Within r2SCAN, orthorhombic Nb2VSb in Ama2 is found to have a V_zz at the V nucleus of -1.92 ×10²¹ V/m², a (V_xx − V_yy)/V_zz at the V site of 0.40, a magnitude of the V quadrupole coupling constant of 2.41 MHz, a highest NQR transition frequency for V of 0.508 MHz, a V_zz at the Sb nucleus of -3.00 ×10²¹ V/m² and a (V_xx − V_yy)/V_zz at the Sb site of 0.22.
Within r2SCAN, orthorhombic CsCdPdF5 in Imma is found to have a V_zz at the Cs nucleus of -5.43 ×10²¹ V/m², a (V_xx − V_yy)/V_zz at the Cs site of 0.42, a magnitude of the Cs quadrupole coupling constant of 0.451 MHz, a highest NQR transition frequency for Cs of 0.095 MHz, a V_zz at the Cd nucleus of 5.02 ×10²¹ V/m² and a (V_xx − V_yy)/V_zz at the Cd site of 0.66.
Within r2SCAN, cubic Y4MgRh in F-43m is found to have a V_zz at the Mg nucleus of -0.18 ×10²¹ V/m², a (V_xx − V_yy)/V_zz at the Mg site of 0.00, a magnitude of the Mg quadrupole coupling constant of 0.844 MHz, a highest NQR transition frequency for Mg of 0.253 MHz, a V_zz at the Rh nucleus of 11.3 ×10²¹ V/m² and a (V_xx − V_yy)/V_zz at the Rh site of 0.00.
monoclinic V2Ru in C2/m was studied in r2SCAN, where its V_zz at the Ru nucleus equals 2.57 ×10²¹ V/m², its (V_xx − V_yy)/V_zz at the Ru site equals 0.67, its magnitude of the Ru quadrupole coupling constant equals 28.6 MHz and its highest NQR transition frequency for Ru equals 8.00 MHz.
orthorhombic SrIrAl3 in Imma was studied in r2SCAN, where its V_zz at the Sr nucleus equals 2.67 ×10²¹ V/m², its (V_xx − V_yy)/V_zz at the Sr site equals 0.11, its magnitude of the Sr quadrupole coupling constant equals 19.7 MHz and its highest NQR transition frequency for Sr equals 3.28 MHz.
Within r2SCAN, MgPd4Zn in C2/m is found to have a V_zz at the Mg nucleus of 0.15 ×10²¹ V/m², a (V_xx − V_yy)/V_zz at the Mg site of 0.06, a magnitude of the Mg quadrupole coupling constant of 0.702 MHz, a highest NQR transition frequency for Mg of 0.211 MHz, a V_zz at the Zn nucleus of -0.87 ×10²¹ V/m² and a (V_xx − V_yy)/V_zz at the Zn site of 0.46.
rhombohedral Y3TiNi8 in R3m was studied in r2SCAN, where its V_zz at the Ti nucleus equals -0.90 ×10²¹ V/m², its (V_xx − V_yy)/V_zz at the Ti site equals 0.00, its magnitude of the Ti quadrupole coupling constant equals 5.37 MHz and its highest NQR transition frequency for Ti equals 1.15 MHz.
orthorhombic CsH3 in Cmcm was studied in r2SCAN, where its V_zz at the Cs nucleus equals -3.97 ×10²¹ V/m², its (V_xx − V_yy)/V_zz at the Cs site equals 0.94, its magnitude of the Cs quadrupole coupling constant equals 0.329 MHz and its highest NQR transition frequency for Cs equals 0.064 MHz.
hexagonal ZrAu3Al2 in P6_3/mmc was studied in r2SCAN, where its V_zz at the Zr nucleus equals -4.77 ×10²¹ V/m², its (V_xx − V_yy)/V_zz at the Zr site equals 0.00, its magnitude of the Zr quadrupole coupling constant equals 20.3 MHz, its highest NQR transition frequency for Zr equals 6.09 MHz, its V_zz at the Al nucleus equals 1.79 ×10²¹ V/m² and its (V_xx − V_yy)/V_zz at the Al site equals 0.00.
Within r²SCAN+U, schafarzikite (FeSb2O4) is found to have a V_zz at the Fe nucleus of 18.0 ×10²¹ V/m², a (V_xx − V_yy)/V_zz at the Fe site of 0.32, a V_zz at the Sb nucleus of -37.9 ×10²¹ V/m², a (V_xx − V_yy)/V_zz at the Sb site of 0.14, a magnitude of the Sb quadrupole coupling constant of 498 MHz and a highest NQR transition frequency for Sb of 149 MHz.
Within r2SCAN, tetragonal MnPdAu2 in I-4m2 is found to have a V_zz at the Mn nucleus of -1.17 ×10²¹ V/m², a (V_xx − V_yy)/V_zz at the Mn site of 0.00, a magnitude of the Mn quadrupole coupling constant of 9.31 MHz, a highest NQR transition frequency for Mn of 2.79 MHz, a V_zz at the Pd nucleus of 2.83 ×10²¹ V/m² and a (V_xx − V_yy)/V_zz at the Pd site of 0.00.
orthorhombic K2Y2Sb2S9 in Pba2 was studied in r2SCAN, where its V_zz at the Sb nucleus equals -16.4 ×10²¹ V/m², its (V_xx − V_yy)/V_zz at the Sb site equals 0.35, its magnitude of the Sb quadrupole coupling constant equals 215 MHz and its highest NQR transition frequency for Sb equals 63.1 MHz.
triclinic C16H13ClFN3O2S in P-1 was studied in r²SCAN+rVV10, where its V_zz at the S nucleus equals 4.04 ×10²¹ V/m², its (V_xx − V_yy)/V_zz at the S site equals 0.16, its magnitude of the S quadrupole coupling constant equals 6.78 MHz, its highest NQR transition frequency for S equals 3.40 MHz, its V_zz at the Cl nucleus equals 38.1 ×10²¹ V/m² and its (V_xx − V_yy)/V_zz at the Cl site equals 0.04.
Within r²SCAN+U, monoclinic Na3Ca2MoO6 in C2/m is found to have a V_zz at the Ca nucleus of 2.69 ×10²¹ V/m², a (V_xx − V_yy)/V_zz at the Ca site of 0.13, a magnitude of the Ca quadrupole coupling constant of 2.66 MHz, a highest NQR transition frequency for Ca of 0.568 MHz, a V_zz at the Mo nucleus of 4.62 ×10²¹ V/m² and a (V_xx − V_yy)/V_zz at the Mo site of 0.02.
Within r2SCAN, tetragonal CaNi2Si2 in P4/nmm is found to have a V_zz at the Ca nucleus of 1.06 ×10²¹ V/m², a (V_xx − V_yy)/V_zz at the Ca site of 0.00, a magnitude of the Ca quadrupole coupling constant of 1.05 MHz and a highest NQR transition frequency for Ca of 0.224 MHz.
Within r2SCAN, La3PdGa3Ge2 in P-62m is found to have a V_zz at the Ge nucleus of -15.6 ×10²¹ V/m², a (V_xx − V_yy)/V_zz at the Ge site of 0.00, a magnitude of the Ge quadrupole coupling constant of 74.0 MHz and a highest NQR transition frequency for Ge of 12.3 MHz.